Calculated properties

r2SCAN+rVV10 predicts that BaSr2As4 (space group Fdd2) has a shear elastic modulus of 23.6 GPa, an elastic modulus of 59.2 GPa, a lateral contraction ratio ν of 0.25, a volumetric mass density of 4.87 g/cm^3, a bulk modulus B of 39.6 GPa and an AU of 0.11.
r2SCAN predicts that CaMg5Zn2 (space group Immm) has a shear elastic modulus of 24.9 GPa, an elastic modulus of 61.8 GPa, a lateral contraction ratio ν of 0.24, a volumetric mass density of 2.72 g/cm^3, a bulk modulus B of 38.3 GPa and an AU of 2.7.